Task: estimate the r2SCAN+rVV10 result for CsSmCdTe₃ (Cmcm).
Answer: field gradient Vzz (Cs) 2.52 ×10²¹ V/m², field gradient's asymmetry (Cs) 0.28, quadrupole coupling size (Cs) 0.209 MHz, highest NQR line (Cs) 0.044 MHz, field gradient Vzz (Cd) -5.17 ×10²¹ V/m² and field gradient's asymmetry (Cd) 0.38

Q: What does r2SCAN+rVV10 give for La₆CoPt₂Br₃ (C2/m)?
A: The field gradient Vzz (Co) is -0.71 ×10²¹ V/m², the field gradient's asymmetry (Co) is 0.23, the quadrupole coupling size (Co) is 7.25 MHz and the highest NQR line (Co) is 1.54 MHz.

Task: estimate the r2SCAN meta-GGA result for NaMgIn(SO₄)₃ (R3c).
Answer: field gradient Vzz (Na) -0.83 ×10²¹ V/m², field gradient's asymmetry (Na) 0.00, quadrupole coupling size (Na) 2.09 MHz, highest NQR line (Na) 1.05 MHz, field gradient Vzz (Mg) -0.127 ×10²¹ V/m² and field gradient's asymmetry (Mg) 0.00

Task: estimate the r2SCAN+rVV10 result for GeS (P4/nmm).
Answer: field gradient Vzz (Ge) -7.06 ×10²¹ V/m², field gradient's asymmetry (Ge) 0.00, quadrupole coupling size (Ge) 33.5 MHz, highest NQR line (Ge) 5.58 MHz, field gradient Vzz (S) -0.31 ×10²¹ V/m² and field gradient's asymmetry (S) 0.00

Q: What does r2SCAN meta-GGA give for Lu₂Cr₂C₃ (C2/m)?
A: The field gradient Vzz (Lu) is -18.6 ×10²¹ V/m², the field gradient's asymmetry (Lu) is 0.62, the quadrupole coupling size (Lu) is 1573 MHz, the highest NQR line (Lu) is 324 MHz, the field gradient Vzz (Cr) is 1.93 ×10²¹ V/m² and the field gradient's asymmetry (Cr) is 0.87.

Task: estimate the r2SCAN meta-GGA result for V₂Fe₃Zn₂ (Cmmm).
Answer: field gradient Vzz (V) 1.11 ×10²¹ V/m², field gradient's asymmetry (V) 0.30, quadrupole coupling size (V) 1.39 MHz, highest NQR line (V) 0.296 MHz, field gradient Vzz (Zn) 1.84 ×10²¹ V/m² and field gradient's asymmetry (Zn) 0.03

Task: estimate the r2SCAN meta-GGA result for Sr3Ga2HfO8 (P-3m1).
Answer: field gradient Vzz (Ga) -10.9 ×10²¹ V/m², field gradient's asymmetry (Ga) 0.00, quadrupole coupling size (Ga) 45.1 MHz, highest NQR line (Ga) 22.5 MHz, field gradient Vzz (Hf) -8.83 ×10²¹ V/m² and field gradient's asymmetry (Hf) 0.00

Q: What does r2SCAN meta-GGA give for thortveitite-type indium pyrosilicate?
A: The field gradient Vzz (In) is 8.86 ×10²¹ V/m², the field gradient's asymmetry (In) is 0.26, the quadrupole coupling size (In) is 165 MHz, the highest NQR line (In) is 27.4 MHz, the field gradient Vzz (Si) is 1.88 ×10²¹ V/m² and the field gradient's asymmetry (Si) is 0.47.

Q: What does r2SCAN meta-GGA give for Zn₂MnAl₃S₈ (R3̄m)?
A: The field gradient Vzz (Zn) is -0.37 ×10²¹ V/m², the field gradient's asymmetry (Zn) is 0.00, the quadrupole coupling size (Zn) is 1.08 MHz, the highest NQR line (Zn) is 0.325 MHz, the field gradient Vzz (Mn) is -0.07 ×10²¹ V/m² and the field gradient's asymmetry (Mn) is 0.00.

Task: estimate the r2SCAN meta-GGA result for CmCuZnP₂ (P3m1).
Answer: field gradient Vzz (Cu) 2.16 ×10²¹ V/m², field gradient's asymmetry (Cu) 0.00, quadrupole coupling size (Cu) 11.5 MHz, highest NQR line (Cu) 5.74 MHz, field gradient Vzz (Zn) -0.54 ×10²¹ V/m² and field gradient's asymmetry (Zn) 0.00

Q: What does r2SCAN meta-GGA give for Y₂Pt₂In (Cmmm)?
A: The field gradient Vzz (Y) is 4.37 ×10²¹ V/m², the field gradient's asymmetry (Y) is 0.48, the field gradient Vzz (In) is -19.4 ×10²¹ V/m², the field gradient's asymmetry (In) is 0.27, the quadrupole coupling size (In) is 362 MHz and the highest NQR line (In) is 60.0 MHz.

Q: What does r2SCAN+rVV10 give for Pd₃PtIn₂Te₆ (P3̄m1)?
A: The field gradient Vzz (Pd) is 5.62 ×10²¹ V/m², the field gradient's asymmetry (Pd) is 0.26, the quadrupole coupling size (Pd) is 89.7 MHz, the highest NQR line (Pd) is 26.6 MHz, the field gradient Vzz (In) is -2.56 ×10²¹ V/m² and the field gradient's asymmetry (In) is 0.00.

Q: What does r2SCAN meta-GGA give for LuCuAs₂ (P4/nmm)?
A: The field gradient Vzz (Lu) is 3.12 ×10²¹ V/m², the field gradient's asymmetry (Lu) is 0.00, the quadrupole coupling size (Lu) is 264 MHz, the highest NQR line (Lu) is 56.5 MHz, the field gradient Vzz (Cu) is 1.05 ×10²¹ V/m² and the field gradient's asymmetry (Cu) is 0.00.

Task: estimate the r2SCAN meta-GGA result for CaTiPt₂ (P4/mmm).
Answer: field gradient Vzz (Ca) -3.62 ×10²¹ V/m², field gradient's asymmetry (Ca) 0.00, quadrupole coupling size (Ca) 3.57 MHz, highest NQR line (Ca) 0.765 MHz, field gradient Vzz (Ti) 1.87 ×10²¹ V/m² and field gradient's asymmetry (Ti) 0.00

Q: What does r2SCAN+U give for Cs₂MnF₅ (P4/mmm)?
A: The field gradient Vzz (Cs) is 11.4 ×10²¹ V/m², the field gradient's asymmetry (Cs) is 0.31, the quadrupole coupling size (Cs) is 0.946 MHz, the highest NQR line (Cs) is 0.201 MHz, the field gradient Vzz (Mn) is -5.49 ×10²¹ V/m² and the field gradient's asymmetry (Mn) is 0.00.

Q: What does r2SCAN meta-GGA give for BaAu₅ (R32)?
A: The field gradient Vzz (Ba) is -5.07 ×10²¹ V/m², the field gradient's asymmetry (Ba) is 0.00, the quadrupole coupling size (Ba) is 28.9 MHz and the highest NQR line (Ba) is 14.5 MHz.